Compound & Symmetry & Theory & Calculated onset above band gap [eV] & Onset of direct absorption at 10 per μm [eV] & Direct absorption at 589 nm [per μm] & Efficiency of an ideal solar cell 0.5 μm thick by direct absorption [%] \\
\hline
orthorhombic NpLiCsSe₃ & Cmcm & r²SCAN+rVV10 shifted to the HSE06 gap & 0.17 & 2.73 & 0.62 & 18.9 \\